Simulation summary

| Crystal | Symmetry | Theory | Result |
|---|---|---|---|
| cubic Rb2SeCl6 | No. 225 | r²SCAN+rVV10 | unit cell volume 976.7 Å³; number of atoms in the cell 36 |
| Ti2MoAs5 | C2/m | r²SCAN+rVV10 | unit cell volume 560.3 Å³; number of atoms in the cell 32 |
| monoclinic W4Se5S3 | No. 8 | rev-vdW-DF2 | unit cell volume (24 atoms) 471.9 Å³ |
| orthorhombic lithium nickel oxide (LiNi2O4) | No. 74 | r²SCAN+U | unit cell volume (28 atoms) 258.4 Å³ |
| Li2Zn2AsP | P-4m2 | PET-OMAD-S+D3(BJ) (machine-learned potential) | unit cell volume 91.75 Å³; number of formula units Z 1; volume per atom 15.29 Å³ |
| rhombohedral Ni2SSe | No. 166 | PBE | unit cell volume (hexagonal axes) 171.6 Å³; number of atoms in the cell 12 |
| hexagonal bismuth chloride | No. 176 | r²SCAN | unit cell volume 213.9 Å³; number of formula units Z 2; volume per atom 26.74 Å³ |
| HfMoN2 | P4/mmm | r²SCAN | unit cell volume (4 atoms) 44.20 Å³ |
| orthorhombic Al4NP2As | No. 25 | r²SCAN | unit cell volume (8 atoms) 143.3 Å³ |
| trigonal Mo2RuCo intermetallic | No. 156 | r²SCAN | unit cell volume (4 atoms) 56.52 Å³ |
| rhombohedral strontium zirconium nitride (SrZrN2) | No. 166 | r²SCAN | unit cell volume (hexagonal axes, Z = 3) 175.0 Å³ |
| tetragonal CdPb2SeTe2 | No. 119 | PET-OMAD-S (machine-learned potential) | unit cell volume (12 atoms) 474.1 Å³ |
| orthorhombic WRh2 intermetallic | No. 62 | r²SCAN | unit cell volume 171.4 Å³; number of formula units Z 4; volume per atom 14.28 Å³ |
| orthorhombic vanadium tantalum silicide (VTaSi2) | No. 65 | PBE | unit cell volume (Z = 2) 116.3 Å³ |
| tetragonal Lu2NO | No. 123 | PBEsol | unit cell volume 50.84 Å³; number of formula units Z 1; volume per atom 12.71 Å³ |
| tetragonal hafnium zirconium nitride (HfZrN2) | No. 123 | LDA | unit cell volume 45.22 Å³; number of atoms in the cell 4; volume per atom 11.30 Å³ |
| rock-salt terbium monotelluride | - | r²SCAN+rVV10 | unit cell volume 231.0 Å³; number of atoms in the cell 8 |
| zinc-blende copper(I) chloride | - | r²SCAN+U | unit cell volume 153.8 Å³; number of formula units Z 4 |
| Ba2SnWO6 | Fm-3m | r²SCAN | unit cell volume 637.2 Å³; number of atoms in the cell 40; volume per atom 15.93 Å³ |
| HgHfPd | P4/nmm | SevenNet-l3i5 (machine-learned potential) | unit cell volume (6 atoms) 120.2 Å³ |
| Co3NiCu6 | C2 | EAM (force field) | unit cell volume 230.6 Å³; number of atoms in the cell 20 |
| tetragonal Al2SeS2 | No. 109 | r²SCAN+rVV10 | unit cell volume (Z = 4) 480.8 Å³; volume per atom 24.04 Å³ |
| tetragonal barium gold oxide (BaAu2O4) | No. 88 | PET-OMAD-S+D3(BJ) (machine-learned potential) | unit cell volume (Z = 4) 410.2 Å³ |
| Rb2AuAs | Cmcm | PBE | unit cell volume (Z = 4) 552.6 Å³; volume per atom 34.54 Å³ |
| orthorhombic C2H4S2 | No. 33 | r²SCAN+D4 | unit cell volume 445.0 Å³; number of atoms in the cell 32 |
| cubic molybdenum aluminum germanide (Mo6AlGe) | No. 200 | PET-MAD-S 1.6 (machine-learned potential) | unit cell volume 121.0 Å³; number of atoms in the cell 8 |
| Fe5Ni6Ge | Immm | SevenNet-l3i5 (machine-learned potential) | unit cell volume (Z = 2) 277.5 Å³ |
| rhombohedral Au2Pb5 intermetallic | No. 166 | MACE-MPA-0 (machine-learned potential) | unit cell volume (hexagonal axes) 633.3 Å³; number of atoms in the cell 21 |
| InAl2P3 | Imm2 | PBEsol | unit cell volume 263.4 Å³; number of atoms in the cell 12; volume per atom 21.95 Å³ |
| monoclinic CoO(SO4) | No. 15 | r²SCAN+U | unit cell volume 319.5 Å³; number of atoms in the cell 28 |
| tetragonal bismuth oxybromide | No. 129 | r²SCAN+D3(BJ) | unit cell volume 125.7 Å³; number of atoms in the cell 6 |
| vacancy-ordered double perovskite Rb2TiCl6 | Fm-3m | r²SCAN+SOC | unit cell volume (36 atoms) 1002 Å³ |